Calculations on GaNSr (P4/nmm) with anisotropic Eliashberg theory in PBEsol yield a critical temperature within the anisotropic Migdal–Eliashberg formalism of 0.0 K.
With DFT-HSE06, we obtain for F$_2$OZn$_2$ (C2/c) a calculated minimum vertical gap between the valence and conduction bands of 3.32 eV.
With r2SCAN, of the electrons alone, at long wavelengths, we obtain for tetragonal BaF$_4$Sn a refractive index anisotropy (Δn) of 0.109 and a refractive index of 1.760.
Measurements on K2ThF6 (P-62m) find a density of 4910 kg/m³ (hexagonal). With DFT-HSE06, we obtain for K2ThF6 (P-62m) a calculated minimum vertical gap between the valence and conduction bands of 8.94 eV, a mass per unit volume of 4.84 g/cc and an E$_{compound}$ − E$_{competing}$ phases of -15 meV atom⁻¹.
Calculations on LaAlGe (P4/nmm) with DFT-r2SCAN yield an electronic density of states near the Fermi level (within about 0.2 eV) of 0.598 states/eV per atom.
Calculations on Bi at the Te position (Bi$_{\mathrm{Te}}$) in a sheet of MoSTe (1 out of 12) with DFT (LDA) (remark: doubtful) yield an E$_{vac}$ − E$_F$ of 5.78 eV.
Calculations on Ta3Ru2W (P4/mmm) with DFT-PBEsol yield a mass per unit volume of 16.22 g/cc, a nearest-neighbor distance averaged over all atoms of 2.721 Å, a lattice constant a of 3.173 Å, a unit-cell edge length c of 9.443 Å and a mean W-site bond distance (CN = 12) of 2.879 Å.
Experiment gives GdN (Fm-3m) a density of 9.103 g/cm³ (X-ray). Calculations on GdN (Fm-3m) with DFT-r2SCAN yield a mass per unit volume of 9.24 g/cc, an atomisation energy per atom of 6.18 eV per atom and a density of states at the Fermi level of 0.029 per eV per atom.
Calculations on Sr2ZnS3 (Pnma) with DFT-r2SCAN yield a magnetic moment per atom of 0.00 μ_B/atom.
Calculations on BrOSb (P2$_1$/m) with r2SCAN+D4 yield a formation energy per atom of -1.11 eV per atom.
Calculations on Hf$_3$N$_4$Nb$_2$ (R-3m) with DFT-r2SCAN yield an elastic shear modulus of 86.4 GPa and an E-modulus of 234 GPa.
Calculations on ClPdSe (P4$_2$/mmc) (wavelength: 633, thickness: 10) with r2SCAN+rVV10 yield a b* of 2, a metric chroma (C*) of 2, a fraction of incident solar radiation absorbed by a flat surface of 48 %, a light transmittance τ$_v$ for a 10-nm-thick layer of 50 % and a hyperbolic bandwidth of 1.92 eV.
Calculations on ordered PbSe$_{0.5}$Te$_{0.5}$ (P4mm) with DFT-PBEsol (remark: without LO-TO splitting) yield a highest phonon wavenumber at q = 0 (without LO–TO splitting) of 98 cm-1.
With r2SCAN+rVV10, we obtain for Cs2CuCo(CN)6 (Fm-3m) a mass per unit volume of 3.23 g/cc, an E$_{compound}$ − E$_{competing}$ phases of 146 meV atom⁻¹ and an atomisation energy per atom of 5.42 eV per atom.
Measurements on unstrained LaS (cubic, Fm-3m) find a resistivity of 25 μΩ cm. Calculations on rock-salt LaS (Fm-3m) (-1% biaxial strain in the (001) plane) with DFT-PBEsol yield a resistivity ρ at 300 K of 13.6 micro-ohm cm.
Calculations on CoLi$_4$O$_6$Ti (C2/m) (u: 7.4, double counting: following, kelvin: 600) with PBEsol+DMFT at 600 K with U = 7.4 eV yield a proportion of states on the magnetic ions at the poorer edge of the DMFT band gap, defined as 0 if the gap is absent or set by a broad band of 0.0 %.
With DFT-PBEsol, we obtain for AlMoNiRu (P4mm) (in the TaRuNiAl lattice) a calculated band gap of 0.00 eV.
When RbI (Fm-3m) is measured, the band gap is 6.1 eV (rocksalt). Calculations on rock-salt RbI (Fm-3m) with GW (G0W0 from PBE) yield a calculated minimum direct band gap of 6.201 eV.
With DFT-r2SCAN, we obtain for rocksalt ClLi (remark: doubtful) an orientationally averaged effective hole mass (harmonic average) of 1.170 m0.
With r2SCAN+D4, we obtain for AgCl$_4$Ga (P-42c) a formation energy per atom of -1.15 eV per atom.
With LDA+U, we obtain for CrBO3 (R-3c) a maximum local spin moment of 2.490 μ_B.
With DFT-PBEsol, we obtain for wurtzite SZn (P6$_3$mc) (-2% equibiaxial strain in (11-20)) a strain along the (11-20) plane normal of 1.977 %.
Calculations on Ga$_2$MnSb$_2$ (Ibam) with r2SCAN+rVV10 yield a mass per unit volume of 6.99 g/cc, an E$_{compound}$ − E$_{competing}$ phases of 95 meV atom⁻¹, an atomisation energy per atom of 3.15 eV per atom and a density of states at the Fermi level of 0.18 per eV per atom.
With DFT-r2SCAN, we obtain for Ta3Be5Sn (R3m) a mass per unit volume of 10.15 g/cc, an E$_{compound}$ − E$_{competing}$ phases of 51 meV atom⁻¹, an atomisation energy per atom of 5.29 eV per atom and a density of states at the Fermi level of 0.34 per eV per atom.